We ran vdW-DF2 on Cu2AuAgF12 [No. 5] (remark: doubtful: it includes the strain energy of another functional's geometry) and found that its energy of mixing ΔE_mix (reference states: AgCuF6 and AuCuF6, both in space group P312) is -14.61 meV/atom.